Simulation summary

Q: What does TM give for GaZr2 (I4/mcm)?
A: The unit cell volume (12 atoms) is 240.9 Å³ and the volume per atom is 20.08 Å³.

Task: estimate the r2SCAN meta-GGA result for InPd2Au (P3m1).
Answer: cell volume V 69.56 Å³ and number of atoms in the cell 4